Simulation summary

HfW2O8 (P213)
functional: r2SCAN meta-GGA
Fröhlich coupling constant α for holes: 7.54
average energy of the polar longitudinal-optic modes: 54 meV

MgH₄C₄O₆ (No. 15)
functional: r2SCAN meta-GGA
Fröhlich coupling constant α for holes: 6.72
average energy of the polar longitudinal-optic modes: 68 meV

Bi2MgPtO6 (P21/c)
functional: r2SCAN meta-GGA
Fröhlich coupling constant α for holes: 2.66
hole polaron stabilization energy: 132 meV
polaron effective mass mp* (holes): 2.7 m_0
average energy of the polar longitudinal-optic modes: 48 meV

Ca4GeS5 (I4)
functional: r2SCAN meta-GGA
Fröhlich coupling constant α for holes: 4.13
hole polaron stabilization energy: 119 meV
average energy of the polar longitudinal-optic modes: 27 meV

C5H9DyN2O8 (C2221)
functional: r2SCAN+rVV10 and r2SCAN
Fröhlich coupling constant α for holes: 10.3
average energy of the polar longitudinal-optic modes: 45 meV

Ca2VO3(AsO4) (Cm)
functional: r2SCAN meta-GGA
Fröhlich coupling constant α for holes: 5.52
average energy of the polar longitudinal-optic modes: 63 meV

rocksaline MgMoN₂
functional: r2SCAN meta-GGA
Fröhlich coupling constant α for holes: 0.288
hole polaron stabilization energy: 20 meV
polaron effective mass mp* (holes): 0.45 m_0

TeF₄ (No. 19)
functional: r2SCAN+rVV10 and r2SCAN
Fröhlich coupling constant α for holes: 6.99
average energy of the polar longitudinal-optic modes: 47 meV

NaMo₆Cl₁₃ (No. 2)
functional: r2SCAN+U+rVV10 and r2SCAN+U
Fröhlich coupling constant α for holes: 3.79
hole polaron stabilization energy: 112 meV
average energy of the polar longitudinal-optic modes: 28 meV

BiP3O9 (P21/c)
functional: r2SCAN meta-GGA
Fröhlich coupling constant α for holes: 6.30
average energy of the polar longitudinal-optic modes: 52 meV

NaInW2O8 (P2/c)
functional: r2SCAN meta-GGA
Fröhlich coupling constant α for holes: 5.28
hole polaron stabilization energy: 370 meV
average energy of the polar longitudinal-optic modes: 66 meV